DFT results

## Ag3ScCa2 [P4/mmm]
r²SCAN results
average volume per atom: 23 Å3/atom

## B1 magnesium oxide (100) on tetragonal copper aluminum disulfide (110)
r²SCAN+rVV10 results
work of separation: 0.57 J/m2
minimum interfacial distance: 1.79 Å
interfacial dipole: -1.32 eV

## GaPO4 [I-4]
r²SCAN results
Vzz(Ga): 0.67 ×10²¹ V/m²
asymmetry parameter of the electric field gradient at Ga: 0.00
unsigned quadrupole coupling constant (QCC) of Ga: 2.77 MHz
highest NQR transition frequency for Ga: 1.39 MHz
Vzz(P): -0.152 ×10²¹ V/m²
asymmetry parameter of the electric field gradient at P: 0.00

## PtNiCo [P2/m]
r²SCAN results
largest local moment: 2.12 μ_B
saturation magnetic polarisation Js: 0.99 T
magnitude of the spin polarization at the Fermi level: 64 %
energy gain of the FM state over the most stable alternative spin configuration: 58 meV per magnetic atom